Simulation summary

| crystal | symmetry | case | method | remark | result |
|---|---|---|---|---|---|
| Ba2Sr3CaMg2Si4O16 | Pm | electrons | HSE06 + SOC | - | peak τ-scaled power factor σS²/τ at 600 K under the constraint abs(S) ≥ 100 μV K⁻¹ 8.2 ×10¹⁰ W/(m K² s) |
| C12H24CaCl2N6O7 | C2 | electrons | r2SCAN + SOC | The electrons are so heavy that they may hop rather than move in bands, which the calculation assumes | peak thermoelectric power factor per relaxation time at room temperature 11 ×10¹⁰ W/(m K² s); peak thermoelectric power factor per relaxation time at 600 K 9.3 ×10¹⁰ W/(m K² s); peak thermoelectric power factor per relaxation time at 900 K 8.4 ×10¹⁰ W/(m K² s) |
| Sr₂LaTa₃O₁₁ | Immm | n-type carriers | r2SCAN + SOC | - | peak thermoelectric power factor per relaxation time at room temperature 11 ×10¹⁰ W/(m K² s); peak thermoelectric power factor per relaxation time at 600 K 23 ×10¹⁰ W/(m K² s); peak thermoelectric power factor per relaxation time at 900 K 35 ×10¹⁰ W/(m K² s) |
| BaGa₂SiS₆ | P1 | n-type carriers | HSE06 + SOC | - | peak thermoelectric power factor per relaxation time at room temperature 7.0 ×10¹⁰ W/(m K² s); peak thermoelectric power factor per relaxation time at 600 K 21 ×10¹⁰ W/(m K² s); peak thermoelectric power factor per relaxation time at 900 K 36 ×10¹⁰ W/(m K² s) |